With LDA, we obtain for Al5Co3 (Im-3m) a net moment per formula unit of 0.00 μB.
Calculations on Al$_2$MoO$_6$ (No. 1) with r2SCAN yield a net moment per formula unit of 0.00 μB.
With r²SCAN+D3(BJ), we obtain for Rb$_2$NbVO$_2$I$_8$ (No. 2) (remark: another spin order may be lower) a net moment per formula unit of 0.73 μB.
Calculations on MnSnNi$_6$ (No. 123) with SOGGA (remark: another spin order may be lower) yield a net moment per formula unit of 4.80 μB.
Calculations on CuSc$_4$MnSe$_8$ (No. 160) with HSE06 (remark: another spin order may be lower) yield a net moment per formula unit of 4.00 μB.
Calculations on Pr$_2$SnGe$_2$ (No. 127) with PBEsol (remark: doubtful: the run may have ended in a false, metastable or unconverged electronic or spin state; another spin order may be lower) yield a net moment per formula unit of 4.58 μB.
Calculations on MnRh2Se4 (C2/m) with r²SCAN+rVV10 yield a net moment per formula unit of 0.00 μB.
Calculations on Na$_3$CuSe$_2$ (No. 167) with r2SCAN yield a net moment per formula unit of 0.00 μB.
With r2SCAN, we obtain for LiZr2O2N (P-3m1) a net moment per formula unit of 0.00 μB.
Calculations on LuCu5S4 (P21/m) with PBE yield a net moment per formula unit of 0.00 μB.
With r²SCAN+U, we obtain for CsNiO2 (P-1) a net moment per formula unit of 0.00 μB.
Calculations on NiPd$_6$Zn (No. 123) with r2SCAN yield a net moment per formula unit of 2.18 μB.
Calculations on Ta$_2$MoOs (No. 216) with r2SCAN yield a net moment per formula unit of 0.00 μB.
Calculations on NaV$_2$HO$_2$ (No. 164) with r2SCAN yield a net moment per formula unit of 0.00 μB.
With r²SCAN+rVV10, we obtain for Tl$_2$TiF$_6$ (No. 164) a net moment per formula unit of 0.00 μB.
Calculations on K$_2$GeTe$_3$ (No. 12) with r²SCAN+rVV10 yield a net moment per formula unit of 0.00 μB.
Calculations on Mn$_3$B$_2$TiO$_8$ (No. 26) with PBE+U (remark: another spin order may be lower) yield a net moment per formula unit of 5.00 μB.
With LDA, we obtain for Sc$_{15}$In$_{16}$VS$_{48}$ (No. 1) (remark: the magnetic order is undecided) a net moment per formula unit of 2.00 μB.
With r²SCAN+rVV10, we obtain for cesium hexachloroantimonate(V) (No. 148) a net moment per formula unit of 0.00 μB.
With r²SCAN+rVV10, we obtain for Hg2ZnTeSe2 (Cmc21) a net moment per formula unit of 0.00 μB.
Calculations on Ta$_5$VRhSb (No. 25) with HSE06 (remark: another spin order may be lower) yield a net moment per formula unit of 1.96 μB.
Calculations on antifluorite dirubidium oxide with r2SCAN yield a net moment per formula unit of 0.00 μB.
With r2SCAN, we obtain for cubic boron arsenide (No. 216) a net moment per formula unit of 0.00 μB.
Calculations on LuCo$_4$Ga (No. 216) with mBEEF (remark: another spin order may be lower) yield a net moment per formula unit of 4.77 μB.
With r2SCAN, we obtain for Lu$_2$B$_3$C$_5$ (No. 38) a net moment per formula unit of 0.00 μB.
Calculations on Sc$_2$MnFeNi$_8$ (No. 115) with r2SCAN yield a net moment per formula unit of 10.16 μB.
Calculations on K$_2$HgNpS$_4$ (No. 10) with r²SCAN+rVV10 yield a net moment per formula unit of 3.00 μB.
Calculations on BaNiS$_2$ (No. 63) with r²SCAN+rVV10 yield a net moment per formula unit of 0.00 μB.
With r2SCAN, we obtain for Co$_3$Al$_2$ (No. 166) (remark: another spin order may be lower) a net moment per formula unit of 3.43 μB.
With r2SCAN, we obtain for Zr$_3$TcOs$_2$ (No. 71) a net moment per formula unit of 0.00 μB.
Calculations on MgNi$_2$GeO$_5$ (No. 74) with r²SCAN+U yield a net moment per formula unit of 1.00 μB.
Calculations on SrVO2 (R-3m) with r2SCAN (remark: not the ground state) yield a net moment per formula unit of 3.00 μB.